{"formula": "potassium thallium fluoride K2TlF3", "sg": "C2/m, monoclinic", "xc": "r²SCAN", "nearest neighbours (K–F) [Å]": 2.64, "nearest neighbours (Tl–F) [Å]": 2.76}
{"formula": "Th3N4", "sg": "R-3m", "xc": "r²SCAN", "static permittivity": 51.2}
{"formula": "chalcopyrite AgAlTe2", "case": "aluminum-on-tellurium antisite", "xc": "DD-RSH-CAM", "remark": "further charges may be stable", "transition level above valence band (+3/+1) [eV]": 0.05, "transition level below conduction band (+3/+1) [eV]": 2.44, "transition level above valence band (+1/0) [eV]": 0.77, "transition level below conduction band (+1/0) [eV]": 1.72, "transition level above valence band (0/-1) [eV]": 1.12, "transition level below conduction band (0/-1) [eV]": 1.37}
{"formula": "HfTi2C2N", "sg": "P3m1", "case": "(11-20) surface, 9.3 Å film", "xc": "GGA-PBEsol", "density of states within about 0.2 eV of the Fermi level [states/eV per atom]": 0.365}